Crystal & Symmetry & Method & Result \\
\hline
Li2O & Pn-3m, No. 224 & MACE-MPA-0 (machine-learned potential) & cell volume (Z = 2) 76.27 Å³ \\
Na3NiO3 & C2/m, No. 12 & r²SCAN & unit-cell volume (Z = 4) 368.5 Å³ \\
GaAlBi2 & R3m, No. 160 & vdW-DF & cell volume (hexagonal axes) 428.3 Å³; number of atoms in the cell 12 \\
AgGaCl4 & P-42c, No. 112 & r2SCAN+D4 & volume of the unit cell 338.2 Å³; number of atoms in the cell 12; volume per atom 28.18 Å³ \\
double perovskite Cs2AgSbCl6 & Fm-3m & SevenNet-0 (machine-learned potential) & unit cell volume (Z = 4) 1282 Å³; volume per atom 32.05 Å³ \\
ZrFeZn11 & C2/m, No. 12 & r²SCAN & cell volume V 375.4 Å³; number of atoms in the cell 26 \\
AuNi5Sn2 & I4/mmm & SevenNet-l3i5 (machine-learned potential) & conventional cell volume (16 atoms) 225.7 Å³; volume per atom 14.11 Å³ \\
HfIr2In & I4/mmm, No. 139 & PBEsol & unit-cell volume (8 atoms) 132.8 Å³; volume per atom 16.60 Å³ \\